hexagonal NbN(10-11) on hexagonal PbI2(0001) [4H polytype] | r2SCAN+rVV10 | shortest interatomic distance across the interface 2.81 Å | interface dipole potential step ΔV -1.35 eV
CsK2WF6 (space group P21/c) | r2SCAN+U | onset of opposite-spin states below the top of the valence band 3.91 eV | conduction band edge splitting ΔE_c between spin channels 0.18 eV
ZnBeSe2 (space group I-42d) | r2SCAN meta-GGA | compression modulus 72 GPa
NiCu3 (space group I4/mmm) | r2SCAN meta-GGA | Ni 3d projected DOS at the Fermi level (states/eV per Ni atom) 0.56 | Cu 3d projected DOS at the Fermi level (states/eV per Cu atom) 0.10